According to r2SCAN, ThZnBiN (#129) has a net moment per formula unit of 0.00 μB.
According to PBEsol, Hf7Ge8 (P21) has a net moment per formula unit of 0.00 μB.
According to PBE, DyTiGe (P4/nmm) (remark: 4f moments left out) has a net moment per formula unit of 0.22 μB.
At the r2SCAN+rVV10 level, La2SiF2 (P-3m1) shows a net moment per formula unit of 0.00 μB.
At the r2SCAN level, Mn2Co2NiIrGa2 (#115) shows a net moment per formula unit of 9.35 μB.
According to r2SCAN0, lutetium oxide (#12) has a net moment per formula unit of 0.00 μB.
According to r2SCAN+rVV10, D03 tricopper antimonide has a net moment per formula unit of 0.00 μB.
At the optB86b-vdW level, hexagonal gallium(II) sulfide shows a net moment per formula unit of 0.00 μB.